| Formula | Symmetry | Theory | Electron occupation of the 4s subshell per germanium atom | Centre of gravity of the occupied Ge 4s states with respect to the top of the valence band [eV] | Electron occupation of the 4p subshell per germanium atom | Centre of gravity of the occupied Ge 4p states with respect to the top of the valence band [eV] | Electron occupation of the 2p subshell per fluorine atom | Centre of gravity of the occupied F 2p states with respect to the top of the valence band [eV] |
|---|---|---|---|---|---|---|---|---|
| F6 Ge2 Sr1 | C2/m | r2SCAN+rVV10 | 1.6 | -3.98 | 1.0 | -3.54 | 5.6 | -4.19 |